Computed values

Formula; Space group; System; Theory; Computed E_g [eV]; experiment
ScB12; Fm-3m, #225; -; PBE; 0.00; ScB12 (phase not stated): band gap 0 eV (a metal, no gap)
Li5TiN3; C2/m, #12; -; HSE06; 2.74; -
Ir4Cd; R-3m; -1.5% biaxial strain in the (0001) plane; PBEsol; 0.00; -
Cs3BiCl6; Fm-3m, #225; -; DD-RSH-CAM with spin-orbit coupling; 5.60; -
rock salt CdS; Fm-3m, #225; -; PBE0@PBE; 1.82; CdS (wurtzite, P63mc): band gap 2.41 eV (direct)
RbTaWN4; Pc, #7; -; HSE06; 2.48; -
PbZn11P4I12; Pm, #6; -; r2SCAN+rVV10; 2.14; -
Cu2InAlO4; P-3m1, #164; -; vdW-DF-C09; 0.62; -